We ran r²SCAN+U on Tl2NiGeO6 (C2/m) and found that its distance to the convex hull is 53 meV/atom, its D_calc is 9.45 g/cm3 and its formation energy per atom including spin-orbit coupling is -1.209 eV atom⁻¹.

We ran r²SCAN+rVV10 on Ce4C2Br5 (Immm, #71) (remark: One compound that might be among its lowest competing phases, Ce12C6Br17 (structure by analogy, space group C2/c, with 70 atoms in its primitive cell), went uncalculated, so the energy above the hull may be too low) and found that its distance to the convex hull is 0.0 meV/atom.

When Na4Ca2SnAs4 (Cc) is calculated with r²SCAN+rVV10, the distance to the convex hull is 0.0 meV/atom, the cohesive energy Ec is 3.05 eV atom⁻¹, the D_calc is 3.42 g/cm3 and the formation energy per atom including spin-orbit coupling is -0.809 eV atom⁻¹.

We ran DFT (r2SCAN) on Er2Ba3O5F2 (I4/mmm, #139) (remark: 4f levels left out) and found that its distance to the convex hull is 8 meV/atom and its D_calc is 6.76 g/cm3.

When Ba3Zr2O7 (I4/mmm) is calculated with DFT (r2SCAN), the distance to the convex hull is 0.0 meV/atom, the cohesive energy Ec is 6.59 eV atom⁻¹ and the D_calc is 6.08 g/cm3.

When HoCaKBr6 (P-31c, #163) is calculated with r²SCAN+rVV10 (remark: 4f levels left out), the distance to the convex hull is 9 meV/atom and the D_calc is 3.80 g/cm3.

When LiSi2O6As (C2/c, #15) is calculated with DFT (r2SCAN), the distance to the convex hull is 54 meV/atom, the cohesive energy Ec is 5.54 eV atom⁻¹ and the D_calc is 3.57 g/cm3.

When BaMgC2O6 (R-3c, #167) is calculated with DFT (r2SCAN), the distance to the convex hull is 1 meV/atom, the cohesive energy Ec is 5.93 eV atom⁻¹ and the D_calc is 3.83 g/cm3. As measured, BaMgC2O6 (norsethite, R32) has a density of 3.838 g/cm³ (powder, X-ray density).

When Na3Dy2SbTe6 (C2/m) is calculated with r²SCAN+rVV10 (remark: 4f levels left out), the distance to the convex hull is 4 meV/atom, the D_calc is 5.71 g/cm3 and the formation energy per atom including spin-orbit coupling is -1.204 eV atom⁻¹.

We ran r²SCAN+rVV10 on InSr2NaI6 (R3, #146) and found that its distance to the convex hull is 49 meV/atom, its cohesive energy Ec is 3.16 eV atom⁻¹, its D_calc is 4.07 g/cm3 and its formation energy per atom including spin-orbit coupling is -1.499 eV atom⁻¹.

We ran r²SCAN+rVV10 on C7H6K3N3O4PbS3 (P2_1/m, #11) and found that its distance to the convex hull is 142 meV/atom, its cohesive energy Ec is 4.69 eV atom⁻¹, its D_calc is 2.43 g/cm3 and its formation energy per atom including spin-orbit coupling is -0.642 eV atom⁻¹.

When LuK3P2 (Ibam, #72) is calculated with r²SCAN+rVV10, the distance to the convex hull is 21 meV/atom, the cohesive energy Ec is 3.23 eV atom⁻¹ and the D_calc is 3.00 g/cm3.